First-principles data

1. cubic Laves phase UMn2: DFT-r2SCAN interband ε2 at 0.5 eV 71, interband ε2 at 0.75 eV 56, interband ε2 at 1 eV 61, interband ε2 at 1.25 eV 54, interband ε2 at 1.5 eV 54, interband ε2 at 2 eV 28